First-principles data

Ca3LaP3 in P213; r2SCAN; theoretical E_gap 1.56 eV
strontium hafnium oxide (Sr₂Hf₇O₁₆) in R3̄; r2SCAN; theoretical E_gap 5.02 eV
barium europium palladium oxide (BaEu₂PdO₅) in P4/mbm; r2SCAN; theoretical E_gap 0.06 eV
ZnGeO₂ in Pca2₁; r2SCAN; theoretical E_gap 2.78 eV
CaRuSiO5 in C2/c; HSE06; theoretical E_gap 1.82 eV
AgRhSe4 in P2/m; HSE06; theoretical E_gap 0.00 eV
strontium calcium titanium oxide (Sr₃CaTi₄O₁₂) in C2; HSE06; theoretical E_gap 3.68 eV
Zr-Ru-Ga compound Zr₃Ru₂Ga₄ in C2/m; r2SCAN; theoretical E_gap 0.00 eV
aluminum nitride (AlN) in F4̄3m, +1.5% axial strain along [111] at fixed cross-section; HSE06; theoretical E_gap 4.57 eV; vs experimental value: unstrained AlN (zincblende, F-43m): band gap 5.34 eV
CO₂ in P4₂/mnm, initial symmetry P42/mnm; GW (G0W0 from r2SCAN); theoretical E_gap 10.70 eV
Cs₂SnCl₂At₂ in I4/mmm; TASK; theoretical E_gap 2.45 eV
AgCd(SO₄)₂ in C2/m; r2SCAN; theoretical E_gap 0.28 eV